First-principles data

DFT-PBEsol predicts that orthorhombic Li2SiS3 (Imm2) has a lowest Γ-point phonon frequency excluding acoustic modes (imaginary reported as negative) of 83.81 1/cm, an ε_∞ (isotropic average) of 4.461, an orientation-averaged phonon thermal conductivity at 300 K of 9.842 W/(m·K), a direction-averaged lattice contribution to the thermal conductivity at 300 K with every element isotopically pure of 9.960 W/(m·K) and a long-wavelength refractive index n_∞ averaged over polarisation directions of 2.112. DFT-PBEsol predicts that tetragonal Ti2PdCu (P4/mmm) has a lowest Γ-point phonon frequency excluding acoustic modes (imaginary reported as negative) of 114.1 1/cm. DFT-r2SCAN gives GaAlP2 (I-42d) a lowest Γ-point phonon frequency excluding acoustic modes (imaginary reported as negative) of 118.9 1/cm, an orientation-averaged phonon thermal conductivity at 300 K of 44.90 W/(m·K), a lattice thermal conductivity perpendicular to the c axis at 300 K of 44.86 W/(m·K), a c-axis phonon thermal conductivity κ_ph at T = 300 K of 44.97 W/(m·K) and a direction-averaged lattice contribution to the thermal conductivity at 300 K with every element isotopically pure of 45.84 W/(m·K). DFT-r2SCAN gives tetragonal AgGa2AsTe2 (I-4m2) a lowest Γ-point phonon frequency excluding acoustic modes (imaginary reported as negative) of 31.60 1/cm. CHGNet 0.3.0 (machine-learned potential) gives orthorhombic YRhIn2 (Cmcm) ((100)-plane biaxial strain: +1.6%, cell clamped out of plane) a lowest Γ-point phonon frequency excluding acoustic modes (imaginary reported as negative) of 37.64 1/cm. GFN1-xTB (tight binding) gives tetragonal TiS2 (P42/mnm) (remark: doubtful: it relaxed to a cell whose proportions differ from the given one's by over 8%) a lowest Γ-point phonon frequency excluding acoustic modes (imaginary reported as negative) of 33.86 1/cm. DFT-HSE06 gives NbAu4 (I4/m) (-1.6% uniaxial strain along [001]) a lowest Γ-point phonon frequency excluding acoustic modes (imaginary reported as negative) of 81.69 1/cm. PET-OMAD-S (machine-learned potential) gives NaKCd2As2 (P4mm) a lowest Γ-point phonon frequency excluding acoustic modes (imaginary reported as negative) of 71.02 1/cm. PET-OMat-S (machine-learned potential) gives orthorhombic BaCdSn (Imm2) a lowest Γ-point phonon frequency excluding acoustic modes (imaginary reported as negative) of 50.56 1/cm. DFT-HSE06 gives tetragonal AlTiPt6 (P4/mmm) a lowest Γ-point phonon frequency excluding acoustic modes (imaginary reported as negative) of 84.86 1/cm. DFT-r2SCAN gives orthorhombic FrLiCdTeSe (C2221) a lowest Γ-point phonon frequency excluding acoustic modes (imaginary reported as negative) of 34.54 1/cm, an ε_∞ (isotropic average) of 5.045 and a long-wavelength refractive index n_∞ averaged over polarisation directions of 2.246. GFN1-xTB (tight binding) predicts that trigonal WTiMoS6 (P3m1) (remark: doubtful: it relaxed to a cell whose proportions differ from the given one's by over 8%) has a lowest Γ-point phonon frequency excluding acoustic modes (imaginary reported as negative) of 19.71 1/cm. DFT-PBEsol gives cubic Ni7Ge (Fm-3m) ((001)-plane biaxial strain: +3.6%, cell clamped out of plane) a lowest Γ-point phonon frequency excluding acoustic modes (imaginary reported as negative) of 92.96 1/cm. DFT-PBEsol gives trigonal InMnVBr6 (P312) a lowest Γ-point phonon frequency excluding acoustic modes (imaginary reported as negative) of 35.59 1/cm. DFT-PBEsol gives tetragonal La2PtZnN (P4/mmm) a lowest Γ-point phonon frequency excluding acoustic modes (imaginary reported as negative) of 23.06 1/cm. HSEsol gives TiPdSi (P-62m) a lowest Γ-point phonon frequency excluding acoustic modes (imaginary reported as negative) of 96.00 1/cm.